Calculated properties

GGA-PBE run on IrCuAl2 in P4/mmm, #123 finished: unit cell volume = 54.10 Å³, number of formula units Z = 1
r2SCAN+rVV10 run on Sr2AuO2I in R-3m, #166 finished: cell volume (hexagonal axes, 18 atoms) = 439.2 Å³
GGA-PBE run on Hf3Ti2NbN6 in Amm2, #38 finished: cell volume V (Z = 2) = 261.6 Å³, volume per atom = 10.90 Å³
GGA-PBEsol run on tantalum diphosphide in P-1, #2 finished: unit cell volume (Z = 2) = 93.47 Å³, volume per atom = 15.58 Å³
HSE run on Hf4Ge4SeS3 in I4mm, #107 finished: conventional cell volume = 424.0 Å³, number of atoms in the cell = 24
MACE-MPA-0 (machine-learned potential) run on Fe5GaAl4 in P4/mmm finished: unit cell volume (10 atoms) = 118.5 Å³
GGA-PBEsol run on Rb2SeCl4Br2 in I4/mmm finished: volume of the unit cell = 523.2 Å³, number of atoms in the cell = 18, volume per atom = 29.07 Å³
r²SCAN run on chalcopyrite silver aluminum selenide in I-42d, #122 finished: unit-cell volume = 393.8 Å³, number of atoms in the cell = 16